DFT results

| Crystal | Space group | Case | Functional | Result |
|---|---|---|---|---|
| V4Pd | No. 69 | at 8 GPa | HSE | average DOS within approximately ±0.2 eV of the Fermi level 0.715 states/eV per atom |
| Hf2Fe7 | No. 12 | shear strain of +1.12% between the [100] and [010] directions | r²SCAN | average DOS within approximately ±0.2 eV of the Fermi level 0.548 states/eV per atom; spin polarization near EF -15.72 %; maximum local spin moment 2.644 μ_B; strain energy Es 0.470 meV/atom; shear stress 0.961 GPa |